Calculated properties

formula  symmetry  theory  result
Ir3B2  Fdd2  MACE-MPA-0 (machine-learned potential)  volume of the conventional unit cell (Z = 8) 478.1 Å³
LiLa2RuO6  R-3  r²SCAN+rVV10  volume of the unit cell (hexagonal axes) 357.3 Å³; number of formula units Z 3
Ga4PbSi  R3m  vdW-DF-cx  volume of the unit cell (hexagonal axes) 391.1 Å³; number of atoms in the cell 18
312 MAX phase Ti3C2Ge  -  PBE  conventional cell volume 148.6 Å³; number of atoms in the cell 12; volume per atom 12.38 Å³
layered perovskite Sr2Nb2O7  Cmc21  SevenNet-0 (machine-learned potential)  unit cell volume (Z = 4) 636.8 Å³; volume per atom 14.47 Å³
Cs3CmSb2O6  P-3m1  r2SCAN  unit-cell volume 275.4 Å³; number of atoms in the cell 12
NbSb5O6  I4/mmm  PBEsol  unit cell volume (Z = 2) 389.7 Å³
CuNiSnSe4  Imma  MACE-MPA-0 (machine-learned potential)  unit cell volume (28 atoms) 604.3 Å³; volume per atom 21.58 Å³